At the DFT-r2SCAN level, the (001) surface of SrMg2Au (Cmcm) (ending in Mg over SrAu) shows a tensile surface stress averaged over directions of 0.5 N/m.
At the DFT-r2SCAN level, Ru3TaSc2Si3 (#38) shows a density of 8.040 g/cm³, a mean distance to the nearest neighbour of 2.527 Å, a lattice constant a of 3.513 Å, a lattice constant b of 11.50 Å, a lattice constant c of 6.731 Å and a mean distance from the Ta site to its 11 nearest neighbours of 2.807 Å.
At the r2SCAN+rVV10 level, Ba2P2S6 (#14) shows a field gradient Vzz (Ba) of 4.65 ×10²¹ V/m², a field gradient's asymmetry (Ba) of 0.94, a quadrupole coupling size (Ba) of 26.5 MHz, a highest NQR line (Ba) of 15.1 MHz, a field gradient Vzz (P) of -0.71 ×10²¹ V/m² and a field gradient's asymmetry (P) of 0.77.
According to DFT-r2SCAN, the (10-1) face of VCrS3 (#11) has a surface energy of 0.36 J/m².
At the DFT-PBEsol level, Na substituting for Ta in TaGe2 (P6222) (16.7% Na) shows a density of states within about 0.4 eV of the Fermi level of 0.347 states/eV per atom.
According to derived from AMSET without the carriers' screening of phonons (r2SCAN's bands fitted to HSE06's, with spin-orbit coupling), and from the phonons' Boltzmann equation (r2SCAN), chalcopyrite SnMgAs2 has a peak figure of merit with holes at 900 K for the lattice scaled from 300 K of 0.482.
At the DFT-r2SCAN level, Ir3ScB2 (#191) shows a states at the Fermi level of 0.15 per eV per atom.
According to DFT-r2SCAN, a neutral N interstitial in Hf3GaN (Cmcm) (30-atom cell) has a density of states within about 0.4 eV of the Fermi level of 0.421 states/eV per atom.
According to DFT (LDA), Bi substituting for Se (site 1 of 2) in a sheet of Sb2Se3 (1 in 18) (remark: doubtful: the result may have an error that comes from the set-up or the analysis) has a work function of 4.56 eV.
At the DFT-r2SCAN level, rutile HfO2 shows a bulk modulus of 227 GPa. In the lab, HfO2 (PbCl2 type, Pnma) shows a bulk modulus of 340 GPa.
According to revPBE, hexagonal CrH (#194) has a net magnetic moment of 0.00 μB per atom.
At the r2SCAN+rVV10 level, SnCa5Br12 (#12) shows a formation energy of -2.05 eV per atom.